With PET-OMat-S (machine-learned potential), we obtain for trigonal Zn8S7Se (P3m1, #156) a conventional cell volume of 329.8 Å³ and a number of formula units Z of 1.
With r2SCAN, we obtain for monoclinic NaRuB2O6 (P21, #4) a cell volume V of 230.8 Å³ and a number of formula units Z of 2.
Calculations on CuIn3P2S2 (P-4m2) with r2SCAN yield a conventional cell volume (8 atoms) of 187.7 Å³ and a volume per atom of 23.46 Å³.
With r2SCAN+U, we obtain for Mo3O(P2O7)2 (Pmmn) a volume of the unit cell of 570.2 Å³ and a number of formula units Z of 2.
Calculations on monoclinic Y3H3I2ClBr3 (Cm, #8) with HSE06+D3(BJ) yield a unit cell volume (24 atoms) of 537.2 Å³.
Calculations on Cu2NiO2 (P-3m1) with PBEsol yield a volume of the unit cell of 48.05 Å³ and a number of atoms in the cell of 5.
Calculations on Cr3Si (Pm-3n) with rVV10 yield a volume of the conventional unit cell of 92.88 Å³ and a number of formula units Z of 2.
With PBE+D3(BJ), we obtain for rhombohedral CdGeP2 (R3m, #160) a conventional cell volume (hexagonal axes) of 273.6 Å³, a number of formula units Z of 3 and a volume per atom of 22.80 Å³.
Calculations on hexagonal Mn3Ir (P63/mmc, #194) with PBE yield a unit cell volume (Z = 2) of 93.41 Å³.
Calculations on Li2OsCl6 (R-3) with rVV10 yield a volume of the conventional unit cell (hexagonal axes, 27 atoms) of 564.7 Å³.
Calculations on LuScV2O8 (I-4m2) with r2SCAN yield a conventional cell volume (Z = 2) of 293.8 Å³.
Calculations on orthorhombic WTi2ReS8 (Pmm2, #25) with rev-vdW-DF2 yield a unit cell volume (Z = 1) of 219.0 Å³.
With PBEsol, we obtain for rhombohedral ZnPtAs2 (R3m, #160) a cell volume V (hexagonal axes) of 258.7 Å³, a number of formula units Z of 3 and a volume per atom of 21.56 Å³.
With r2SCAN, we obtain for tetragonal IrPt (P4/nmm, #129) a volume of the conventional unit cell of 59.05 Å³ and a number of atoms in the cell of 4.
With MACE-MPA-0 (machine-learned potential), we obtain for TiTaSi (Pnma) a cell volume of 193.5 Å³ and a number of atoms in the cell of 12.
With r2SCAN, we obtain for Sc3Au4 (I4/mmm) a unit cell volume of 271.8 Å³, a number of formula units Z of 2 and a volume per atom of 19.41 Å³.
Calculations on TiAgNiGa (F-43m) with PBEsol yield a unit cell volume of 226.4 Å³ and a number of formula units Z of 4.
With SevenNet-l3i5 (machine-learned potential), we obtain for La8O4SeS7 (Pm) a unit cell volume of 467.6 Å³ and a number of atoms in the cell of 20.
Calculations on In4AsSb3 (I-42m) with r2SCAN yield a conventional cell volume of 535.2 Å³, a number of formula units Z of 2 and a volume per atom of 33.45 Å³.
With r2SCAN+rVV10, we obtain for Pb(OH)Br (C2/m) a unit-cell volume of 301.0 Å³ and a number of formula units Z of 4.
Calculations on tetragonal Rb2TeCl4Br2 (I4/mmm, #139) with PET-OMAD-S (machine-learned potential) yield a unit cell volume (18 atoms) of 562.7 Å³.
Calculations on Nb2TiSiC4 (P3m1) with MS1 yield a volume of the unit cell (Z = 1) of 103.6 Å³.
With r2SCAN, we obtain for orthorhombic MgIn3Sn2 (Cmmm, #65) a cell volume (Z = 2) of 306.3 Å³.
With r2SCAN, we obtain for L12 ScPt3 a unit cell volume (4 atoms) of 62.90 Å³.
With r2SCAN, we obtain for orthorhombic MgAgAl2 (Cmcm, #63) a unit cell volume (16 atoms) of 291.8 Å³.
Calculations on monoclinic Zr2GeSiO8 (Pm, #6) with MACE-MPA-0 (machine-learned potential) yield a unit cell volume of 132.4 Å³ and a number of atoms in the cell of 12.
Calculations on monoclinic HfTiSi4C6 (Cm, #8) with r2SCAN yield a unit cell volume of 279.3 Å³, a number of formula units Z of 2 and a volume per atom of 11.64 Å³.
With PET-OMat-S (machine-learned potential), we obtain for tetragonal NiFe (P4/nmm, #129) a conventional cell volume of 44.80 Å³ and a number of formula units Z of 2.
Calculations on monoclinic Y6C3Se2S (C2/m, #12) with MACE-MPA-0 (machine-learned potential) yield a volume of the conventional unit cell (24 atoms) of 476.9 Å³ and a volume per atom of 19.87 Å³.
With r2SCAN, we obtain for YNiSb2 (P4/nmm) a unit-cell volume of 178.3 Å³ and a number of formula units Z of 2.
Calculations on tetragonal BeZnSnGeP4 (I-4, #82) with SevenNet-0+D3(BJ) (machine-learned potential) yield a unit cell volume (16 atoms) of 310.8 Å³.
Calculations on orthorhombic ZrSnS4 (Pmc21, #26) with r2SCAN+D3(BJ) yield a unit cell volume (Z = 2) of 278.1 Å³.